Computed values

PbB2O4 (space group C222)
functional: DFT (PBE)
net moment: 0.00 μB per formula unit

YIrH4 (space group Cmcm)
functional: DFT (PBEsol)
magnetic moment: 0.00 μB per formula unit

MnTi2O6 (space group Fddd)
functional: r²SCAN+U
total magnetic moment per formula unit: 0.00 μB

Ba8HfSn7O24 (space group R-3m)
functional: DFT (r2SCAN)
magnetic moment: 0.00 μB per formula unit

β-MnB
functional: DFT (r2SCAN)
magnetic moment: 2.1 μB/formula unit

KSbO2 (space group C2/c)
functional: hybrid DFT (HSE06)
net moment: 0.00 μB/formula unit

BVGe2 (space group R3m)
functional: WC
remark: not the ground state
magnetic moment: 3.29 μB/formula unit

Cr2GeB2 (space group P-4m2)
functional: DFT (r2SCAN)
net moment: 0.00 μB per formula unit

V4AlGeC2 (space group Pmma)
functional: DFT (r2SCAN)
magnetic moment: 0.00 μB per formula unit

La2Mn5C4 (space group Fmmm)
functional: DFT (PBE)
remark: another spin order may be lower
net magnetic moment: 4.7 μB per formula unit

TlInVBr6 (space group P-31c)
functional: r²SCAN+U+rVV10
magnetic moment: 0.00 μB per formula unit

NaCaScSe3 (space group C2/m)
functional: hybrid DFT (HSE06)
net moment per formula unit: 0.00 μB

Mg32Rh31PbSi32 (space group Cm)
functional: DFT (PBEsol)
total spin moment per formula unit: 0.00 μB

GdCr2GeAs (space group I4mm)
functional: DFT (r2SCAN)
net magnetic moment: 6.95 μB/formula unit

HfMn6GaGe5 (space group P-6m2)
functional: DFT (r2SCAN)
magnetic moment per formula unit: 0.00 μB

MnS6F2 (space group C2/m)
functional: r²SCAN+rVV10
net magnetic moment per formula unit: 0.00 μB

K2MnAs2O7 (space group P-42_1m)
functional: DFT (r2SCAN)
magnetic moment per formula unit: 0.00 μB

CoPt2Al (space group R3m)
functional: DFT (PBEsol)
remark: another spin order may be lower
total magnetic moment: 1.23 μB/formula unit

PbSnBi2 (space group R-3m)
functional: DFT (r2SCAN)
total magnetic moment: 0.00 μB/formula unit

Mn3WO8 (space group P2)
functional: r²SCAN-L
remark: not the ground state
total magnetic moment: 11.00 μB per formula unit

ScPt2Al (space group Pmma)
functional: DFT (r2SCAN)
total spin moment: 0.00 μB per formula unit

MnNi3Al2 (space group P4/mmm)
functional: PBEsol+SOC
remark: other calculations of this phase find no net moment
magnetic moment per formula unit: 4.22 μB

BaBe(PO4)F (space group Cc)
functional: DFT (r2SCAN)
magnetic moment: 0.00 μB per formula unit

CsDy2Ru6Ge4As2 (space group I4/mmm)
functional: DFT (r2SCAN)
remark: 4f moments left out
net moment per formula unit: 0.00 μB